PBEsol gives Cu7Ir3 (space group Cm, no. 8) an average of the 12 shortest interatomic distances from the Ir site of 2.624 Å.